Simulation summary

With r²SCAN, we obtain for MgRuZn$_{2}$ (No. 123) an absorption of a small sphere in water (400 to 700 nm) of 16 μm²/μm³ and an absorption of a small sphere in water (700 to 1350 nm) of 9.0 μm²/μm³. With r²SCAN, we obtain for BaPtAu$_{4}$ (No. 65) a lowest optical phonon at the zone centre (negative if imaginary) of 48.06 cm⁻¹. With r²SCAN, we obtain for LiSrPdAs$_{2}$ (No. 119) a field gradient's asymmetry (As) of 0.80, a quadrupole coupling size (As) of 149 MHz and a highest NQR line (As) of 82.1 MHz. Calculations on Ce$_{2}$Pd$_{4}$In$_{5}$ (No. 11) with r²SCAN yield an electrons per atom (filled shells, In 5s) of 1.1, a band centre from the Fermi level (filled shells, In 5s) of -6.17 eV, an electrons per atom (filled shells, In 5p) of 2.1 and a band centre from the Fermi level (filled shells, In 5p) of -3.04 eV.